Computed values

Crystal; Symmetry; Method; Isotropic average of the electron mobility at T = 300 K [cm²/(V s)]; μn (⊥ c, T = 300 K) [cm²/(V s)]; c-axis component of the electron mobility tensor at 300 K [cm²/(V s)]; Hole mobility at 300 K averaged over x, y and z [cm²/(V s)]; Mobility of holes parallel to the basal plane at T = 300 K [cm²/(V s)]; μh (∥ c, 300 K) [cm²/(V s)]
Li₂SnN₂; P3̄m1; PBEsol on HSE06 bands + spin-orbit coupling; 520.2; 531.7; 497.0; 48.12; 63.82; 16.74